Calculations on K4ZnO3 (P-1, No. 2) with r²SCAN yield a C45 of 3.1 GPa, a C46 of 0.4 GPa and a C56 of 0.3 GPa.
With r²SCAN, we obtain for ZrIrBi (F-43m, No. 216) a C11 of 232 GPa, a C12 of 103 GPa and a C44 of 61.7 GPa.
Calculations on Ag3SnSe2S2 (C2, No. 5) with r²SCAN+rVV10 yield a C46 of -0.5 GPa.
Calculations on Sc2SeS2 (Immm, No. 71) with r²SCAN yield a C11 of 134 GPa, a C12 of 31.2 GPa, a C13 of 29.5 GPa, a C22 of 167 GPa, a C23 of 33.0 GPa and a C33 of 81.0 GPa.
Calculations on Mn13Al4Sb2Si2O28 (C2/m, No. 12) with r²SCAN+U yield a C46 of -3.5 GPa.
Calculations on SbF3 (P212121) with r²SCAN yield a C44 of 9.1 GPa, a C55 of 8.3 GPa and a C66 of 8.0 GPa.
With r²SCAN+U, we obtain for FeB4O7 (P21/m, No. 11) a C44 of 128 GPa, a C55 of 100 GPa, a C66 of 137 GPa, a C15 of -35.4 GPa, a C25 of -7.3 GPa and a C35 of -3.8 GPa.
With r²SCAN, we obtain for AgAu4Zn (C2/m, No. 12) a C46 of -10.8 GPa.
Calculations on Au3Ge2Sb2 (C2/m, No. 12) with r²SCAN yield a C44 of 9.4 GPa, a C55 of 16.1 GPa, a C66 of 21.4 GPa, a C15 of 3.2 GPa, a C25 of 8.2 GPa and a C35 of 3.7 GPa.
With r²SCAN, we obtain for Ni8Pt2Si (C2/m) a C11 of 346 GPa, a C12 of 195 GPa, a C13 of 131 GPa, a C22 of 302 GPa, a C23 of 201 GPa and a C33 of 359 GPa.
Calculations on C31H32BrN3O3 (P1) with r²SCAN+rVV10 yield a C11 of 19.2 GPa, a C12 of 8.5 GPa, a C13 of 10.0 GPa, a C22 of 19.0 GPa, a C23 of 9.6 GPa and a C33 of 14.5 GPa.
With r²SCAN, we obtain for PbBe2(PO4)2 (P21/c) a C44 of 52.8 GPa, a C55 of 48.5 GPa, a C66 of 57.3 GPa, a C15 of -2.8 GPa, a C25 of -3.9 GPa and a C35 of 5.3 GPa.
Calculations on Ba5Co5O14 (C2, No. 5) with r²SCAN+U yield a C46 of -0.2 GPa.
With r²SCAN, we obtain for FrGa3 (I-4m2, No. 119) a C11 of 79.7 GPa, a C12 of 7.6 GPa, a C13 of 11.3 GPa, a C33 of 88.6 GPa, a C44 of 30.0 GPa and a C66 of 17.9 GPa.
Calculations on Cs2PaF7 (C2/c, No. 15) with r²SCAN yield a C11 of 54.8 GPa, a C12 of 25.0 GPa, a C13 of 26.8 GPa, a C22 of 59.2 GPa, a C23 of 20.7 GPa and a C33 of 55.7 GPa.
With r²SCAN, we obtain for TlYP2S6 (P21, No. 4) a C46 of 1.0 GPa.
Calculations on BaCaIr2N2 (P-4m2, No. 115) with r²SCAN yield a C11 of 389 GPa, a C12 of 49.0 GPa, a C13 of 52.9 GPa, a C33 of 133 GPa, a C44 of 32.8 GPa and a C66 of 27.8 GPa.
Calculations on mullite-type NdMn2O5 with r²SCAN+U yield a C44 of 93.3 GPa, a C55 of 74.2 GPa and a C66 of 75.2 GPa.
Calculations on Pd9AuSb2 (P4/mmm, No. 123) with r²SCAN yield a C11 of 205 GPa, a C12 of 149 GPa, a C13 of 144 GPa, a C33 of 203 GPa, a C44 of 64.8 GPa and a C66 of 61.1 GPa.
Calculations on BiSn4Te2Se (P2/m, No. 10) with r²SCAN+rVV10 yield a C46 of 15.3 GPa.
Calculations on NiSi(BO3)2 (R-3) with r²SCAN+U yield a C11 of 508 GPa, a C12 of 140 GPa, a C13 of 91.6 GPa, a C33 of 284 GPa, a C44 of 85.2 GPa and a C14 of 20.6 GPa.
With r²SCAN, we obtain for Ti5Co4Au (P4/mmm, No. 123) a C11 of 248 GPa, a C12 of 90.7 GPa, a C13 of 126 GPa, a C33 of 235 GPa, a C44 of 80.9 GPa and a C66 of 75.9 GPa.
Calculations on C11H19NO4 (P1, No. 1) with r²SCAN+rVV10 yield a C11 of 25.4 GPa, a C12 of 16.9 GPa, a C13 of 6.6 GPa, a C22 of 23.9 GPa, a C23 of 9.8 GPa and a C33 of 18.9 GPa.
Calculations on Ba2MgAg2 (C2/m, No. 12) with r²SCAN yield a C46 of 0.1 GPa.